compound, space group, system, functional, remark, result
non-crystalline TaO (atomic ratio Ta:O = 28.6:71.4), -, "substitutional C on the Ta site, mean of the individual site values", r2SCAN meta-GGA, the same calculation in HSE06 failed its lab check; a learned potential made the glass, ε(0/-1) − Ev 0.46 eV; ε(-1/-2) − Ev 3.92 eV; ε(-2/-3) − Ev 3.49 eV; ε(-1/-3) − Ev 3.71 eV
zinc-blende BN, -, N vacancy paired with substitutional O on the N site, HSE06 hybrid DFT, O_N–v_N(-2) can rearrange into a lower defect; O_N–v_N(-2) has rearranged away from the named sites; O_N–v_N can rearrange into a lower defect; at or just beyond a band edge in HSE06, ε(0/-2) − Ev 6.13 eV; Ec − ε(0/-2) -0.34 eV
monoclinic ZrO2, -, O self-interstitial paired with substitutional Nb on the Zr site, r2SCAN meta-GGA, -, ε(-1/-2) − Ev 3.62 eV
cryolite-type Na3ScF6, -, H interstitial, r2SCAN with HSE06 band edges, -, ε(+1/-1) − Ev 6.39 eV; Ec − ε(+1/-1) 2.94 eV
petedunnite (CaZnSi2O6), -, substitutional Li on the Ca site, r2SCAN with HSE06 band edges, further charges may be stable, ε(0/-1) − Ev 1.28 eV; Ec − ε(0/-1) 4.90 eV
Ca(SCN)2, No. 15, Ca vacancy, r2SCAN with HSE06 band edges, -, ε(-1/-2) − Ev 1.73 eV; Ec − ε(-1/-2) 2.86 eV
Ge5Si11, No. 8, "substitutional B on the Ge site, Wyckoff site 2a, x = 0.53, y = 0, z = 0.61", HSE06 hybrid DFT, -, ε(0/-1) − Ev 0.02 eV; Ec − ε(0/-1) 1.03 eV
SrMg2S3, P-3m1, Li on Mg's site, r2SCAN with HSE06 band edges, further charges may be stable, ε(0/-1) − Ev 0.49 eV; Ec − ε(0/-1) 3.05 eV
Be2GeSiAs4, No. 82, H interstitial, r2SCAN with HSE06 band edges, -, ε(+1/-1) − Ev 0.75 eV; Ec − ε(+1/-1) 0.51 eV
beta-CuSCN, No. 186, substitutional F on the S site, HSE06 hybrid DFT, further charges may be stable, ε(0/-1) − Ev 0.91 eV; Ec − ε(0/-1) 2.29 eV
MgGe2O5, No. 2, Ge-on-Mg antisite, HSE06 hybrid DFT, further charges may be stable, ε(+2/0) − Ev 3.23 eV; Ec − ε(+2/0) 1.43 eV
epsilon-GaSe, -, "substitutional Sb on the Se site, on the 2i site with fractional coordinates 2/3, 1/3, 0.15", r2SCAN+rVV10 with HSE06 band edges, -, ε(0/-1) − Ev 0.21 eV; Ec − ε(0/-1) 1.63 eV
CdIn4As4S, No. 160, "substitutional O on the As site, Wyckoff site 3a, x = 0, y = 0, z = 0.95", HSE06 hybrid DFT, -, ε(+1/0) − Ev 0.47 eV; Ec − ε(+1/0) 0.00 eV
Bi7Nb3O18, No. 1, Bi self-interstitial, HSE06 hybrid DFT, -, ε(+3/+1) − Ev 2.80 eV; Ec − ε(+3/+1) 0.46 eV
Ca2V2O7, No. 12, O self-interstitial, HSE06 hybrid DFT, -, ε(+2/+1) − Ev 1.76 eV; Ec − ε(+2/+1) 3.02 eV; ε(+1/0) − Ev 1.76 eV; Ec − ε(+1/0) 3.02 eV; ε(0/-2) − Ev 3.08 eV; Ec − ε(0/-2) 1.69 eV
CaMg(AsO4)F, No. 15, "substitutional Cl on the O site, 8f (0.18, 0.44, 0.92)", HSE06 hybrid DFT, -, ε(+1/-1) − Ev 4.17 eV; Ec − ε(+1/-1) 2.15 eV
In6TeO12, No. 148, "O vacancy, 18f (0.02, 0.22, 0.4)", r2SCAN with HSE06 band edges, further charges may be stable, ε(+2/0) − Ev 2.79 eV; Ec − ε(+2/0) 0.08 eV
4H-SiC, -, Si vacancy paired with substitutional Ga on the Si site, HSE06 hybrid DFT, Ga_Si–v_Si(-4) may not be converged; Ga_Si–v_Si can rearrange into a lower defect, ε(-3/-4) − Ev 3.03 eV; Ec − ε(-3/-4) 0.11 eV
SrTiN2, No. 129, substitutional Li on the Sr site, HSE06 hybrid DFT, -, ε(0/-1) − Ev 0.01 eV; Ec − ε(0/-1) 1.94 eV
Dy3CuGeSe7, P63, Cu vacancy, r2SCAN with HSE06 band edges, further charges may be stable; 4f levels left out, ε(0/-1) − Ev 0.23 eV; Ec − ε(0/-1) 1.81 eV
Ag2B2SeS3, No. 5, Ag vacancy, r2SCAN with HSE06 band edges, -, ε(0/-1) − Ev 0.18 eV; Ec − ε(0/-1) 2.56 eV
scheelite SrWO4, No. 88, Sr-on-W antisite, DD-RSH-CAM, -, ε(0/-1) − Ev 3.29 eV; Ec − ε(0/-1) 4.63 eV; ε(-3/-4) − Ev 4.49 eV; Ec − ε(-3/-4) 3.43 eV
ferroelectric orthorhombic HfO2, -, Pd interstitial, HSE06 hybrid DFT, further charges may be stable, ε(+4/+2) − Ev 1.10 eV; Ec − ε(+4/+2) 4.98 eV; ε(+2/+1) − Ev 2.46 eV; Ec − ε(+2/+1) 3.62 eV; ε(+1/0) − Ev 2.93 eV; Ec − ε(+1/0) 3.16 eV
Ag2SiSe3, No. 14, "substitutional N on the Se site, on the 4e position, fractional coordinates 0.34, 0.18, 0.02", r2SCAN with HSE06 band edges, -, ε(0/-1) − Ev 0.13 eV; Ec − ε(0/-1) 1.55 eV